Simulation summary

| compound | symmetry | theory | remark | result |
|---|---|---|---|---|
| Sr4Fe2Te4I5 | No. 87 | r²SCAN+rVV10 | - | unit cell volume 1054 Å³; number of atoms in the cell 30 |
| barium tantalum oxide (BaTa2O6) | No. 12 | r²SCAN+D3(BJ)-ATM | - | volume of the unit cell 279.8 Å³; number of formula units Z 2 |
| lanthanum scandium oxide (La4Sc2O9) | No. 156 | PET-OMAD-S (machine-learned potential) | doubtful: it relaxed to a cell whose proportions differ from the given one's by over 8% | unit cell volume 219.8 Å³; number of atoms in the cell 15 |
| LiSr2GaAs2F2 | P-4m2 | DFT (r2SCAN) | - | volume of the conventional unit cell 153.3 Å³; number of atoms in the cell 8; volume per atom 19.16 Å³ |
| AlGa3N2PSb | No. 44 | PET-OMat-S (machine-learned potential) | - | cell volume V 558.9 Å³; number of formula units Z 4 |
| Si2C | No. 119 | Tersoff (force field) | doubtful: it relaxed to a cell whose proportions differ from the given one's by over 8% | conventional cell volume (Z = 4) 152.0 Å³ |
| Na2Ca11Mg21Pt2O36 | No. 8 | PBE0 | - | cell volume 1567 Å³; number of formula units Z 2 |
| tantalum vanadium carbide (TaVC) | No. 164 | DFT (r2SCAN) | - | cell volume 74.47 Å³; number of atoms in the cell 6 |